Calculated properties

Ag2Mn3O14P4 (P-1, triclinic) was studied in a test of r²SCAN+U's magnetic order (no splitting calculated), where its HSE06 mean altermagnetic band splitting equals 0.000 eV.